Simulation summary

r²SCAN+U run on MnCoTeO6 (P42nm) finished: electron mass (in the ab plane) = 0.43 m_e, electron mass (along c) = 2.2 m_e
r²SCAN+rVV10 run on C20H18N4NiO6 (P-1) finished: electron mass (at 9° from [110]) = 6.5 m_e, electron mass (at 9° from the normal to the ab plane) = 16 m_e
r²SCAN+rVV10 run on InAgLa2Te5 (Cmc21) finished: electron mass (along a) = 0.23 m_e, electron mass (along c) = 0.90 m_e, electron mass (along b) = 2.3 m_e
r2SCAN run on Ga2KCsH8 (R-3) finished: electron mass (in the ab plane) = 0.64 m_e, electron mass (along c) = 0.66 m_e
r²SCAN+rVV10 run on C8H5CuN2O2 (P21/c) finished: electron mass (along b) = 0.86 m_e, electron mass (at 19° from c) = 2.9 m_e, electron mass (at 19° from the normal to the bc plane) = 5.2 m_e
r2SCAN run on GaCd3BiO6 (R3m) finished: electron mass (in the ab plane) = 0.35 m_e, electron mass (along c) = 0.42 m_e
r²SCAN+rVV10 run on Sn5CaSe6 (C2/m) finished: electron mass (at 13° from a) = 0.14 m_e, electron mass (across that direction) = 0.22 m_e
r2SCAN run on TaNaS6 (Cc) finished: electron mass (along c) = 2.0 m_e, electron mass (along b) = 7.5 m_e, electron mass (normal to the bc plane) = 11 m_e
r2SCAN run on Na2HfSeS2 (C2/m) finished: electron mass (at 3° from a) = 0.55 m_e, electron mass (at 3° from the normal to the ab plane) = 1.4 m_e, electron mass (along b) = 2.4 m_e
r²SCAN+rVV10 run on K3BP2 (C2/c) finished: electron mass (along [10−1]) = 0.37 m_e, electron mass (at 3° from [101]) = 0.93 m_e, electron mass (along b) = 1.9 m_e
r²SCAN+rVV10 run on C10H8CdN6S2 (Cmce) finished: electron mass (along a) = 1.2 m_e, electron mass (along c) = 3.3 m_e, electron mass (along b) = 45 m_e
r2SCAN run on SrSeO4 (Cmcm) finished: electron mass (along c) = 0.55 m_e, electron mass (along b) = 0.59 m_e, electron mass (along a) = 0.65 m_e
r²SCAN+rVV10 run on RbAuS3 (C2/c) finished: electron mass (at 3° from [101]) = 0.49 m_e, electron mass (along b) = 0.99 m_e, electron mass (at 11° from [10−1]) = 1.2 m_e
r²SCAN+rVV10 run on Cs2Na2P2S6 (C2/m) finished: electron mass (along b) = 0.49 m_e, electron mass (at 10° from the normal to the ab plane) = 0.79 m_e, electron mass (at 10° from a) = 1.1 m_e
r²SCAN+rVV10 run on C11H9F2NO2 (P-1) finished: electron mass (at 17° from b) = 6.2 m_e, electron mass (at 7° from a) = 23 m_e
r²SCAN+U run on SrCrO5As (C2/c) finished: electron mass (at 3° from the normal to the bc plane) = 1.3 m_e, electron mass (along b) = 1.8 m_e, electron mass (at 3° from c) = 4.9 m_e
r2SCAN run on LiKN2H4S2O6 (P21) finished: electron mass (at 8° from a) = 0.57 m_e, electron mass (along b) = 0.58 m_e, electron mass (at 8° from the normal to the ab plane) = 0.60 m_e
r²SCAN+U run on V4BaO9 (P2/c) finished: electron mass (at 5° from the normal to the ab plane) = 32 m_e, electron mass (along b) = 42 m_e
r2SCAN run on Cs2TcH9 (P-62m) finished: electron mass (in the ab plane) = 9.0 m_e, electron mass (along c) = 0.88 m_e
r2SCAN run on Sr2O2H2IBr (Cm) finished: electron mass (at 4° from [10−1]) = 0.38 m_e, electron mass (across that direction) = 0.36 m_e
r²SCAN+rVV10 run on KAuNpS3 (Cmcm) finished: electron mass (along a) = 2.0 m_e, electron mass (along c) = 6.7 m_e
r2SCAN run on OsTl2K2O6 (C2/m) finished: electron mass (at 2° from c) = 0.27 m_e, electron mass (at 2° from the normal to the bc plane) = 3.5 m_e, electron mass (along b) = 14 m_e
r²SCAN+rVV10 run on Cu2Se3O6 (P-1) finished: electron mass (at 4° from b) = 1.6 m_e, electron mass (at 16° from the normal to the bc plane) = 14 m_e, electron mass (at 14° from the normal to the ab plane) = 27 m_e
r²SCAN+rVV10 run on NpKCl6 (R-3) finished: electron mass (in the ab plane) = 11 m_e, electron mass (along c) = 6.7 m_e